DFT results

Calculations on double perovskite Sr2MnReO6 with r2SCAN yield a first-neighbor distance r(Re–O) of 1.88 Å, a first-neighbor distance r(Mn–O) of 2.07 Å and a first-neighbor distance r(Sr–O) of 2.54 Å.
With r2SCAN, we obtain for CaCuO2 (#65) (at 600 K) a lattice heat conductivity of 3.5 W/m-K, a κ_lat without phonon-isotope scattering of 3.5 W/m-K, a polycrystalline lattice thermal conductivity (100 nm grain size) of 3.2 W/m-K, a lattice thermal diffusivity αL of 1.0 mm²/s, a heat capacity at constant volume (Cv) of 3.36 MJ/(m³ K) and a specific-heat-weighted anharmonic phonon linewidth in percent of frequency of 7.5.